crystal  space group  method  result
K2BaCeS4  Imma  r2SCAN+rVV10  E_form -2.0 eV/atom
double perovskite Ba2MnMoO6  -  r2SCAN+U  wavenumber shift per unit pressure of the highest-lying mode 5.2 cm-1/GPa; Grüneisen constant of the highest-frequency vibration 0.90; min. Grüneisen γ (modes ≥ 50 cm-1) -0.23; bulk modulus (K) 134 GPa
Ga3AsBi2  I-4m2  r2SCAN meta-GGA  calculated band gap 0.0 eV
SrNpIrO6  P-31c  HSE06 hybrid DFT  calculated band gap 1.6 eV